DFT results

| Crystal | Symmetry | Theory | Result |
|---|---|---|---|
| S4SiTl4 | Cc | r2SCAN+rVV10 | stiffness coefficient c44 12.5 GPa; stiffness coefficient c55 9.1 GPa; stiffness coefficient c66 7.3 GPa; stiffness coefficient c15 -0.1 GPa; stiffness coefficient c25 4.2 GPa; stiffness coefficient c35 2.6 GPa |
| AgCaO2 | C2/m | DFT-r2SCAN | stiffness coefficient c11 164 GPa; stiffness coefficient c12 79.9 GPa; stiffness coefficient c13 73.2 GPa; stiffness coefficient c22 206 GPa; stiffness coefficient c23 64.1 GPa; stiffness coefficient c33 159 GPa |
| Zn3FeO4 | Amm2 | r2SCAN+U | stiffness coefficient c11 208 GPa; stiffness coefficient c12 81.3 GPa; stiffness coefficient c13 132 GPa; stiffness coefficient c22 208 GPa; stiffness coefficient c23 133 GPa; stiffness coefficient c33 187 GPa |
| Ba2Zn2Ga3 | C2/m | DFT-r2SCAN | stiffness coefficient c44 21.5 GPa; stiffness coefficient c55 13.6 GPa; stiffness coefficient c66 11.6 GPa; stiffness coefficient c15 -8.9 GPa; stiffness coefficient c25 -1.5 GPa; stiffness coefficient c35 0.5 GPa |
| GaRuV6 | Pm-3 | DFT-r2SCAN | stiffness coefficient c11 372 GPa; stiffness coefficient c12 132 GPa; stiffness coefficient c44 75.8 GPa |
| Na3Tl2InO6 | C2/m | DFT-r2SCAN | stiffness coefficient c46 -7.0 GPa |
| LaY3Pd4 | Pm | DFT-r2SCAN | stiffness coefficient c11 123 GPa; stiffness coefficient c12 83.0 GPa; stiffness coefficient c13 59.5 GPa; stiffness coefficient c22 116 GPa; stiffness coefficient c23 72.9 GPa; stiffness coefficient c33 101 GPa |
| As2La4O3S6 | Iba2 | DFT-r2SCAN | stiffness coefficient c44 30.8 GPa; stiffness coefficient c55 20.5 GPa; stiffness coefficient c66 28.2 GPa |
| Sr4Mg3Zn2 | C2/m | DFT-r2SCAN | stiffness coefficient c11 27.2 GPa; stiffness coefficient c12 19.0 GPa; stiffness coefficient c13 12.3 GPa; stiffness coefficient c22 41.6 GPa; stiffness coefficient c23 14.4 GPa; stiffness coefficient c33 35.0 GPa |
| C26H22N4O2 | P-1 | r2SCAN+rVV10 | stiffness coefficient c44 3.5 GPa; stiffness coefficient c55 11.4 GPa; stiffness coefficient c66 8.5 GPa; stiffness coefficient c14 -3.2 GPa; stiffness coefficient c15 8.7 GPa; stiffness coefficient c16 -9.4 GPa |
| FSe | P1 | r2SCAN+rVV10 | stiffness coefficient c11 52.1 GPa; stiffness coefficient c12 5.8 GPa; stiffness coefficient c13 11.6 GPa; stiffness coefficient c22 19.9 GPa; stiffness coefficient c23 6.4 GPa; stiffness coefficient c33 16.6 GPa |
| Au4Cu3Zn2 | C2/m | DFT-r2SCAN | stiffness coefficient c44 55.9 GPa; stiffness coefficient c55 33.2 GPa; stiffness coefficient c66 54.8 GPa; stiffness coefficient c15 17.9 GPa; stiffness coefficient c25 -0.1 GPa; stiffness coefficient c35 -10.4 GPa |